We ran PBEsol+U on chromatite (calcium chromate(VI)) and found that its unit cell volume (24 atoms) is 323.9 Å³. When CsKNa2Se2 (P4mm) is calculated with HSE06, the cell volume V is 190.9 Å³ and the number of atoms in the cell is 6.